First-principles data

## Lu3O4 (lutetium oxide) (space group C2/c, #15)
DFT-r2SCAN results
conventional cell volume (Z = 16): 1661 Å³

## intermetallic Sc3Pd2Ru (space group P4/mmm, #123)
DFT-HSE06 results
conventional cell volume (6 atoms): 103.9 Å³

## CuAlSnSe4 (copper aluminum tin selenide) (space group I-4, #82)
r2SCAN+rVV10 results
conventional cell volume: 343.8 Å³
number of atoms in the cell: 14
volume per atom: 24.56 Å³

## Cd3PCl3 (space group Pm, #6)
PET-OMat-S (machine-learned potential) results
conventional cell volume (Z = 1): 226.5 Å³

## baryte (BaSO4)
optB86b-vdW results
conventional cell volume: 345.1 Å³
number of formula units Z: 4

## C16H19NO3S (space group P2_1, #4)
r2SCAN+rVV10 results
conventional cell volume: 703.2 Å³
number of atoms in the cell: 80
volume per atom: 8.790 Å³

## CdSnHg2Se4 (cadmium tin mercury selenide) (space group Pmn2_1, #31)
DFT-r2SCAN results
conventional cell volume: 498.8 Å³
number of formula units Z: 2

## intermetallic NbPt (space group P2/m, #10)
HISS results
conventional cell volume: 95.40 Å³
number of formula units Z: 3

## Y2O2IBr (space group P4mm, #99)
r2SCAN+rVV10 results
conventional cell volume (6 atoms): 131.3 Å³

## intermetallic Ca5Ag4Al (space group P4/mmm, #123)
DFT-r2SCAN results
conventional cell volume (Z = 1): 251.6 Å³
volume per atom: 25.16 Å³

## Sr3CuFe2O6 (strontium copper iron oxide) (space group P4/mmm, #123)
DFT-PBEsol results
conventional cell volume: 154.0 Å³
number of atoms in the cell: 12
volume per atom: 12.83 Å³

## fluorite-type LuH2 (space group Fm-3m, #225)
CHGNet 0.3.0 (machine-learned potential) results
conventional cell volume (12 atoms): 127.1 Å³
volume per atom: 10.59 Å³

## CuAu-ordered AlGaAs2 (space group P-4m2, #115)
PBE+D3(BJ) results
conventional cell volume: 91.43 Å³
number of atoms in the cell: 4

## Na2AcBiO4 (sodium actinium bismuth oxide) (space group C2, #5)
DFT-r2SCAN results
conventional cell volume (16 atoms): 259.8 Å³

## NiPtSi (nickel platinum silicide) (space group P4/nmm, #129)
DFT-PBEsol results
conventional cell volume: 75.20 Å³
number of atoms in the cell: 6
volume per atom: 12.53 Å³

## Nb2GaC MAX phase (space group P63/mmc)
GAM results
conventional cell volume: 114.1 Å³
number of formula units Z: 2
volume per atom: 14.26 Å³

## SrSn2Sb2 (space group P-3m1)
PET-MAD-S 1.6 (machine-learned potential) results
conventional cell volume: 168.3 Å³
number of atoms in the cell: 5

## Ce2Co5B2 (cerium cobalt boride) (space group R-3m, #166)
DFT-r2SCAN results
conventional cell volume (hexagonal axes, 54 atoms): 657.7 Å³

## In2MoO5 (indium molybdenum oxide) (space group P2_1/c, #14)
r2SCAN+U results
conventional cell volume (32 atoms): 388.2 Å³
volume per atom: 12.13 Å³

## SrIn4Ge3 (strontium indium germanide) (space group P4/mmm, #123)
revTPSS results
conventional cell volume (8 atoms): 198.0 Å³
volume per atom: 24.75 Å³

## Li2ZnCdP2 (lithium zinc cadmium phosphide) (space group P-4m2, #115)
DFT-PBE results
conventional cell volume (6 atoms): 104.9 Å³
volume per atom: 17.49 Å³

## Mg2CdHg4S7 (magnesium cadmium mercury sulfide) (space group R3m, #160)
r2SCAN-L results
conventional cell volume (hexagonal axes, Z = 3): 1059 Å³

## SnHfO4 (tin hafnium oxide) (space group Pnc2, #30)
LAK results
conventional cell volume (12 atoms): 146.2 Å³
volume per atom: 12.18 Å³

## Cd3Hg2S4Se (space group R3m)
DFT-HSE06 results
conventional cell volume (hexagonal axes, 30 atoms): 790.6 Å³
volume per atom: 26.35 Å³